DFT results

crystal; symmetry; method; density of states at the Fermi level [per eV per atom]
intermetallic MnPt2Zn; I4/mmm; r2SCAN meta-GGA; 0.20
intermetallic Sc3Ir2Ga4; C2/m; r2SCAN meta-GGA; 0.43
intermetallic Ba2Pt2Sn; C2/c; r2SCAN meta-GGA; 0.63
CrN2Se2; C2/m; r²SCAN+rVV10; 0.082
intermetallic CaPtSn2; Cmcm; r2SCAN meta-GGA; 0.29
Zr4InBiN2; P-6m2; r2SCAN meta-GGA; 0.59
BiSb7; Pm; r²SCAN+rVV10; 0.063
Ba2Am(BO3)2; C2/m; r2SCAN meta-GGA; 0.081
Sc5MgAu4; P4/mmm; r2SCAN meta-GGA; 0.69
intermetallic Ba3Pd7Au2; R-3m; r2SCAN meta-GGA; 0.22
Sc9MgZr2; P4/mmm; r2SCAN meta-GGA; 1.12
Y4AgSe3 (yttrium silver selenide); Cmmm; r2SCAN meta-GGA; 0.64